Crystal	Space group	Method	Result
TaZrCN	P63mc	MS1	cell volume V 94.62 Å³; number of formula units Z 2
PtNi2Si4	R-3m	PBEsol	volume of the unit cell (hexagonal axes) 283.4 Å³; number of atoms in the cell 21; volume per atom 13.49 Å³